First-principles data

formula & symmetry & functional & volume [Å³ per atom] \\
\hline
Na2Pb3Br8 & C2/m & r²SCAN+rVV10 & 34 \\
SOI2 & P21/m & rev-vdW-DF2 & 29 \\